We ran PET-OMat-S (machine-learned potential) on Fe<sub>8</sub>Al<sub>2</sub>Si (space group C2/m) and found that its unit-cell volume (Z = 2) is 254.3 Å³ and its volume per atom is 11.56 Å³.
When V<sub>10</sub>Cr (space group C2/m) is calculated with MACE-MPA-0 (machine-learned potential), the unit-cell volume (22 atoms) is 287.3 Å³ and the volume per atom is 13.06 Å³.
When Pb<sub>2</sub>SeTe (space group P3m1) is calculated with PBEsol+U, the unit-cell volume is 154.6 Å³, the number of formula units Z is 1 and the volume per atom is 38.64 Å³.
We ran PBE on YScInN<sub>3</sub> (space group Imm2) and found that its unit-cell volume is 156.6 Å³ and its number of atoms in the cell is 12.
We ran r²SCAN on VPd<sub>5</sub> (space group C2/m) and found that its unit-cell volume is 176.4 Å³, its number of atoms in the cell is 12 and its volume per atom is 14.70 Å³.
When TaNb<sub>6</sub>C<sub>7</sub> (space group R-3m) is calculated with PET-MAD-S 1.6 (machine-learned potential), the unit-cell volume (hexagonal axes) is 476.1 Å³ and the number of atoms in the cell is 42.
When Hf5TaC6 (space group C2/m) is calculated with r²SCAN, the unit-cell volume (Z = 2) is 293.0 Å³.
We ran r2SCAN+rVV10 on MnFeSe<sub>2</sub>I (space group P2<sub>1</sub>/m) and found that its unit-cell volume is 498.4 Å³ and its number of atoms in the cell is 20.
When In5Ga3Te8 (space group P3m1) is calculated with rev-vdW-DF2, the unit-cell volume is 546.6 Å³ and the number of formula units Z is 1.
When LaNbSn<sub>2</sub> (space group Pmmm) is calculated with r²SCAN, the unit-cell volume is 865.9 Å³ and the number of atoms in the cell is 32.
We ran GFN1-xTB (tight binding) on 3R-NbS<sub>2</sub> (remark: doubtful: it relaxed to a cell whose proportions differ from the given one's by over 8%) and found that its unit-cell volume (hexagonal axes) is 143.0 Å³ and its number of atoms in the cell is 9.
We ran PET-MAD-S 1.6 (machine-learned potential) on KRb3H4Po4 (space group Imm2) and found that its unit-cell volume is 802.2 Å³, its number of formula units Z is 2 and its volume per atom is 33.43 Å³.
When W<sub>2</sub>RuAl (space group I4/mmm) is calculated with r²SCAN, the unit-cell volume (Z = 2) is 118.9 Å³.
When Ti<sub>3</sub>Ir<sub>2</sub>CoAl<sub>3</sub> (space group P-62m) is calculated with BLYP, the unit-cell volume is 138.6 Å³ and the number of atoms in the cell is 9.
We ran PBE+D3(BJ) on TaW<sub>3</sub>S<sub>4</sub>Se<sub>4</sub> (space group P3m1) and found that its unit-cell volume is 226.8 Å³ and its number of formula units Z is 1.
We ran r²SCAN on Ba2BiScO6 (space group Fm-3m) and found that its unit-cell volume is 589.2 Å³ and its number of atoms in the cell is 40.